First-principles data

## Y4Mg3Fe (space group P4/mmm)
DFT (r2SCAN) results
R(450 nm): 53 %
R(550 nm): 48 %
R(633 nm): 50 %
R(650 nm): 52 %

## Ca<sub>2</sub>GaSn (space group No. 11)
DFT (r2SCAN) results
R(450 nm): 45 %
R(550 nm): 45 %
R(633 nm): 48 %
R(650 nm): 47 %